Computed values

When CuAl₂(P₂O₇)₂ (#14) is calculated with DFT-r2SCAN, the G is 63.5 GPa, the elastic modulus is 150 GPa, the Poisson's ratio is 0.18, the crystallographic density D_x is 3.10 g/cm³, the K is 77.1 GPa and the universal elastic anisotropy (A_U) is 0.28.
We ran DFT-r2SCAN on CaCoPt₂Ga₄ (#166) (remark: doubtful: it includes the strain energy of another functional's geometry) and found that its E_form is -0.6 eV/atom.